Simulation summary

NiTi2S4 (C2/m) by DFT-HSE06 -> computed VBM–CBM gap 0.29 eV
In₂AlGaPAs₃ (Pmm2) by PBE+D3(BJ) -> computed VBM–CBM gap 0.50 eV